Simulation summary

According to DFT (r2SCAN), Hf$_5$SSn$_3$ (P6$_3$/mcm, no. 193) has a colour CIELAB (L*) of 75, a colour CIELAB (a*) of 1, a colour CIELAB (b*) of 3 and a colour CIELAB (C*) of 3. According to hybrid DFT (HSE06), GaGeLiP$_2$S$_2$Zn (P$\bar{4}$2$_1$m, no. 113) has a calculated band gap of 1.85 eV. According to r2SCAN+rVV10, MnSe$_3$Sn$_2$ (Pnma, no. 62) has a sizes of spin moments (with spin-orbit coupling, Mn) of 4.17 μB. According to DFT (r2SCAN), GaIn$_3$S$_2$Te$_2$ (Pm, no. 6) (remark: doubtful: it includes the strain energy of another functional's geometry) has an energy of mixing from Ga2TeS and In2TeS in the R3m structure of 36.45 meV/atom. At the DFT (r2SCAN) level, S$_3$Y$_6$Zn$_2$ (C2/m, no. 12) shows a states at the Fermi level of 0.61 per eV per atom. At the a learned potential level, amorphous Si65Y21Ta14 oxynitride with 11% N shows a density of 3.753 g/cm³, a number density of 70.600 atoms/nm³ and a mean coordination of the cations of 4.671. At the SG4 level, F$_5$KZr (Immm, no. 71) shows a calculated band gap of 6.10 eV. At the DFT (r2SCAN) level, Ge$_3$Si$_2$Y$_3$ (P$\bar{6}$2m, no. 189) shows a resistivity times mean free path along worst axis of 21.2 ×10⁻¹⁶ Ω m². At the SOGGA level, As$_{10}$B$_{23}$Hg$_2$P$_{10}$Sb$_5$ (P1, no. 1) (close pair) (remark: doubtful: it includes the strain energy of another functional's geometry) shows an interaction energy of the pair (negative for attraction) of -1.718 eV. At the DFT (r2SCAN) level, Ba$_2$F$_8$Nb (Cm, no. 8) shows a shear modulus of 28.2 GPa, a Young's modulus of 72.4 GPa, a Poisson ratio of 0.28, a density of 5.08 g/cm³, a hydrostatic bulk modulus of 51.4 GPa and a universal anisotropy index of 1.4. At the MEAM (force field) level, D03 AlFe$_3$ (-2.4% uniaxial strain along [111]) shows a volume of 11.8 Å³ per atom. According to DFT (r2SCAN), AlGePt$_4$Sc$_2$ (Amm2, no. 38) has a plasma frequency of 3.45 eV, a rms Fermi velocity of 5.11 ×10⁵ m/s, a resistivity times mean free path of 23.0 ×10⁻¹⁶ Ω m², a lowest plasma frequency of 2.22 eV, a highest plasma frequency of 4.78 eV and a resistivity times mean free path along best axis of 12.4 ×10⁻¹⁶ Ω m². According to r2SCAN shifted to the HSE06 gap, Rb3La2YO6 (C2/m) has an onset of direct absorption at 1 per μm of 4.97 eV, a calculated onset above band gap of 0.13 eV, an onset of direct absorption at 10 per μm of 5.54 eV, a direct absorption at 589 nm of 0.00 per μm and an efficiency of an ideal solar cell 0.5 μm thick by direct absorption of 0.0 %. According to DFT (r2SCAN), Li2CdSiO4 (Pmn21) has a gap slope with pressure of 24.9 meV/GPa, a calculated gap slope with log volume of -2.08 eV, a calculated least direct gap slope with log volume of -4.71 eV and a hydrostatic bulk modulus of 83.4 GPa. At the DFT (r2SCAN) level, NiTiVS4 (Cm) shows an elastic constant (C11) of 148 GPa, an elastic constant (C12) of 36.0 GPa, an elastic constant (C13) of 51.2 GPa, an elastic constant (C22) of 169 GPa, an elastic constant (C23) of 46.1 GPa and an elastic constant (C33) of 151 GPa. According to DFT (r2SCAN), CrIr$_8$ (I4/mmm, no. 139) has an absorption of a small sphere in water (400 to 700 nm) of 7.2 μm²/μm³ and an absorption of a small sphere in water (700 to 1350 nm) of 2.5 μm²/μm³. According to HSE06+D3, S$_3$Ti (P2$_1$/m, no. 11) has a mean distance from S to its nearest neighbour of 2.155 Å. At the r2SCAN+U level, AlMnO$_3$ (P$\bar{1}$, no. 2) (at 300 K) shows a lattice thermal conductivity (a) of 19 W/(m K), a lattice thermal conductivity (b) of 18 W/(m K) and a lattice thermal conductivity (c) of 21 W/(m K). At the r2SCAN+rVV10 level, In2GaI5 (Cm) shows an energy above hull of 85 meV/atom, a cohesive energy of 2.42 eV/atom, a density of 4.36 g/cm³ and a formation energy with spin-orbit coupling of -0.459 eV/atom. According to r2SCAN+rVV10 with HSE06 band edges, a film of zinc tin phosphide (100) on Ga$_2$AsP(001) [zincblende (100)], fit 4 (remark: not checked against measurements) has a valence offset (film less substrate) of -0.19 eV and a conduction offset (film less substrate) of -0.23 eV. According to DFT (r2SCAN), O$_4$RhSr$_2$ (I4$_1$/acd, no. 142) (at 600 K) has a frequency below which heat is carried in 100 nm grains (50%) of 69 cm-1 and a frequency below which heat is carried in 100 nm grains (90%) of 323 cm-1. At the HSE06+BSE level, a nanosheet of HS$_2$Ta (R3m, no. 160) (1 layer) shows a binding energy of the lowest direct exciton of 0.720 eV and an energy of the lowest bright exciton of 3.083 eV. At the r2SCAN+U shifted to the HSE06 gap level, FeLi$_4$O$_6$Zn (C2, no. 5) shows a refractive index at long wavelengths of 3.10, an electronic permittivity of 9.60, a refractive index at 589 nm of 2.30, a birefringence at long wavelengths of 0.885, a birefringence at 589 nm of 0.565 and an onset of direct absorption at 1 per μm of 1.16 eV. At the r2SCAN+rVV10 level, potassium manganese fluoride (110) on arsenic triselenide (010) shows a work of separation of 0.414 J/m², a shortest distance across of 2.77 Å and an interface dipole of 0.410 eV. According to hybrid DFT (HSE06), TlLuP2S6 (P21, no. 4) has a calculated least direct gap of 3.33 eV, a calculated band gap with spin-orbit coupling of 3.07 eV and a calculated least direct gap with spin-orbit coupling of 3.15 eV. According to DFT (LDA), Al$_3$Ca$_3$NbO$_{14}$Sn$_2$ (P321, no. 150) (remark: doubtful: it includes the strain energy of another functional's geometry) has a formation energy of -2.88 eV per atom. At the DFT (r2SCAN) level, H$_2$Hf$_2$Os (I4/mmm, no. 139) shows an interband ε2 (3 eV) of 14 and an interband ε2 (5 eV) of 14. At the DFT (r2SCAN) level, Al$_8$Fe$_4$Gd (I4/mmm, no. 139) shows a site moments (Gd) of 7.19 μB and a site moments (Fe) of -2.03 μB. At the r2SCAN with HSE06 band edges level, N on O's site in cubic Sc2O3 (Ia-3) (remark: further charges may be stable) shows a zero phonon line (electron capture at charge 0) of 3.54 eV, a relaxation energy (electron capture at charge 0) of 1.13 eV, a mean phonon energy (electron capture at charge 0) of 62 meV, a lower bound on the Huang Rhys factor (electron capture at charge 0) of 18.1 and an emission peak if radiative (electron capture at charge 0) of 2.41 eV. According to hybrid DFT (HSE06), AgCsSe$_3$Th (Cmcm, no. 63) has a calculated band gap of 2.78 eV. At the r2SCAN+rVV10 level, amorphous Si56Ge25Zn12Ti7 oxide (remark: a learned potential made the glass) shows a density of 2.89 g/cm³. At the r2SCAN+D3(BJ) level, FHOTh (R$\bar{3}$m, no. 166) shows a lowest optical phonon at the zone centre (negative if imaginary) of 69.02 cm⁻¹.